First-principles data

r²SCAN + SOC run on cubic Mg3 P8 Si6 (space group P4332) finished: electronic band gap at the r2SCAN+SOC level = 2.23 eV
r²SCAN + SOC run on Rb2LiInH6 (space group Fm-3m) finished: electronic band gap at the r2SCAN+SOC level = 1.58 eV
r²SCAN + SOC run on triclinic C4H12N4O7Zn (space group P-1) finished: electronic band gap at the r2SCAN+SOC level = 3.78 eV
r²SCAN + SOC run on rhombohedral Ag2 C2 Cd1 O6 (space group R-3) finished: electronic band gap at the r2SCAN+SOC level = 1.75 eV